| formula | symmetry | system | functional | remark | net magnetic moment μ [μB per atom] |
|---|---|---|---|---|---|
| Cd4SSe3 | Pmn2_1, #31 | - | HSEsol | - | 0.00 |
| HfO8Ti2V | C222, #21 | +1.6% biaxial strain parallel to (100), zero out-of-plane strain | hybrid DFT (HSE06) | - | 0.08 |
| Al4CuMn3 | Pmmm, #47 | - | DFT (r2SCAN) | - | 0.00 |
| AlNTi | R3m, #160 | - | DFT (r2SCAN) | the magnetic order is undecided | 0.05 |
| Cr2Pt9Ge | P4/mmm | - | DFT (r2SCAN) | - | 0.52 |
| S8Sc6Ti | Fm-3m, #225 | - | DFT (r2SCAN) | - | 0.00 |
| Al8Cu4U | I4/mmm, #139 | - | DFT (PBEsol) | - | 0.23 |
| CoReTb | Imma, #74 | - | DFT (r2SCAN) | 4f moments left out | 0.00 |
| Cl4Li2Mn | I-4, #82 | spin spiral with a rotation angle of 120° | DFT (PBEsol) | - | 0.00 |
| VSe2O6 | P4cc | - | r2SCAN+U | - | 0.06 |
| Na3CrF6 | P21/c | - | r2SCAN+U | - | 0.30 |
| Ga3MgPr | Cmcm, #63 | - | DFT (r2SCAN) | 4f moments left out | 0.00 |
| B2O6PtSr | R-3, #148 | - | DFT (r2SCAN) | - | 0.00 |
| VCu5 | Cmmm | - | DFT (r2SCAN) | not the ground state | 0.44 |
| GaIn2NaSe3 | Pnnm, #58 | - | HSE06+D3 | - | 0.00 |
| Ca2FeIr2 | Immm, #71 | - | DFT (r2SCAN) | - | 0.00 |
| InMnRh2 | P4/mmm, #123 | ε_biax = -2% in the (001) plane | DFT (r2SCAN) | - | 1.15 |
| Ba5Ni4O21Y8 | I4/m, #87 | - | r2SCAN+U | - | 0.11 |
| CeNa2PaSe4 | P2/m, #10 | - | r2SCAN+rVV10 | - | 0.38 |
| BeCl3Mg2P | P-3m1, #164 | - | SCAN | - | 0.00 |
| Ag3Bi4O12 | Im-3, #204 | - | DFT (r2SCAN) | - | 0.00 |
| La3O7W | P2_1/m, #11 | - | r2SCAN+U | - | 0.00 |
| Li2MnS2 | I4/mmm, #139 | - | r2SCAN+rVV10 | - | 0.00 |
| Co3O6Pa | P-1, #2 | - | r2SCAN+U | - | 0.40 |